Simulation summary

When Mn2N (space group P63/mmc) is calculated with OFR2, the unit cell volume (6 atoms) is 51.40 Å³.

When orthorhombic CuScSrTe3 (space group Cmcm) is calculated with r²SCAN, the unit cell volume is 673.0 Å³ and the number of atoms in the cell is 24.

When Cu2CaGeTe4 (space group I-42m) is calculated with GGA-PBEsol, the unit cell volume is 473.2 Å³ and the number of atoms in the cell is 16.

We ran r2SCAN+rVV10 on monoclinic BrCrS4Sb2 (space group C2/m) and found that its unit cell volume (Z = 2) is 365.4 Å³.

We ran DFT-LDA on TiNb2Pt (space group P42/mmc) and found that its unit cell volume (8 atoms) is 130.5 Å³ and its volume per atom is 16.31 Å³.

We ran r2SCAN+rVV10 on monoclinic AsCd3Cl3 (space group Pm) and found that its unit cell volume is 204.3 Å³ and its number of atoms in the cell is 7.

We ran r2SCAN+rVV10 on monoclinic GePbS8Sn6 (space group Pm) and found that its unit cell volume (16 atoms) is 390.6 Å³ and its volume per atom is 24.41 Å³.

When CaZrTiO5 (space group Pmn21) is calculated with r²SCAN, the unit cell volume (16 atoms) is 210.7 Å³.

When monoclinic AlGaS3 (space group Cc) is calculated with HSE, the unit cell volume is 444.2 Å³ and the number of formula units Z is 4.

We ran r²SCAN on orthorhombic Al4CoRu3 (space group Cmmm) and found that its unit cell volume (16 atoms) is 205.2 Å³.

When monoclinic MgSn2Te4Zn (space group P2/m) is calculated with GGA-PBEsol, the unit cell volume (8 atoms) is 220.7 Å³ and the volume per atom is 27.58 Å³.

We ran vdW-DF-C09 on cubic calcium hexafluoroplumbate (space group Fm-3m) and found that its unit cell volume (32 atoms) is 641.1 Å³.

We ran DFT-LDA on TaIrSn (space group F-43m) and found that its unit cell volume (12 atoms) is 231.2 Å³ and its volume per atom is 19.27 Å³.

When trigonal Al4O9Rh2 (space group P-3c1) is calculated with r²SCAN, the unit cell volume (30 atoms) is 276.0 Å³ and the volume per atom is 9.200 Å³.

We ran GGA-PBEsol on ZnIn4P4Te (space group R3m) and found that its unit cell volume (hexagonal axes, 30 atoms) is 776.5 Å³.

When GaB3As3Bi (space group P3m1) is calculated with MS1, the unit cell volume (8 atoms) is 140.0 Å³.

When cubic Ba2GaNbO6 (space group Fm-3m) is calculated with N12, the unit cell volume (Z = 4) is 513.5 Å³.

We ran BEEF-vdW on Ni5Al6 (space group Immm) and found that its unit cell volume (Z = 2) is 285.0 Å³.

When orthorhombic Cl3CrK (space group Pnma) is calculated with GGA-PBE, the unit cell volume (20 atoms) is 488.0 Å³.

When cubic Be3O13Si3Zn4 (space group P-43n) is calculated with r²SCAN, the unit cell volume is 499.1 Å³ and the number of atoms in the cell is 46.

We ran r2SCAN+U on orthorhombic F11Np2U (space group Ibam) and found that its unit cell volume is 998.5 Å³ and its number of atoms in the cell is 56.

We ran GGA-PBE on Ga2AlAs3 (space group P3m1) and found that its unit cell volume is 143.1 Å³ and its number of atoms in the cell is 6.

When monoclinic CuLiO2 (space group P2_1/c) is calculated with r²SCAN, the unit cell volume is 73.52 Å³, the number of atoms in the cell is 8 and the volume per atom is 9.190 Å³.

We ran GGA-PBEsol on tetragonal BaOSb2Sr3 (space group I4mm) and found that its unit cell volume is 433.3 Å³ and its number of formula units Z is 2.

When magnesium titanate perovskite (space group Pnma) is calculated with GGA-PBEsol, the unit cell volume is 195.9 Å³, the number of formula units Z is 4 and the volume per atom is 9.796 Å³.

When orthorhombic Ag4Hg (space group Immm) is calculated with r²SCAN, the unit cell volume (Z = 2) is 181.4 Å³ and the volume per atom is 18.14 Å³.

When cubic Hg3MgSe4 (space group P-43m) is calculated with HSE, the unit cell volume is 229.1 Å³, the number of formula units Z is 1 and the volume per atom is 28.64 Å³.

When orthorhombic Cl2Nd2O8Ti3 (space group Pbcn) is calculated with r2SCAN+rVV10, the unit cell volume (Z = 4) is 850.8 Å³ and the volume per atom is 14.18 Å³.

We ran SevenNet-l3i5+D3(BJ) (machine-learned potential) on rhombohedral Hf2Se6Zr (space group R-3) and found that its unit cell volume (hexagonal axes) is 663.5 Å³ and its number of atoms in the cell is 27.

When monoclinic Ag3CuSTe (space group P2_1/m) is calculated with HSE06+D3, the unit cell volume is 228.1 Å³ and the number of formula units Z is 2.

When orthorhombic Ge2HfO6Zr (space group Pmm2) is calculated with SevenNet-l3i5 (machine-learned potential), the unit cell volume (10 atoms) is 143.5 Å³.

We ran r2SCAN+D3 on rock-salt scandium nitride and found that its unit cell volume (Z = 4) is 89.92 Å³ and its volume per atom is 11.24 Å³.